Computed values

[TPSS] Sc2RuAl in Fm-3m: volume of the unit cell (16 atoms) = 281.3 Å³, volume per atom = 17.58 Å³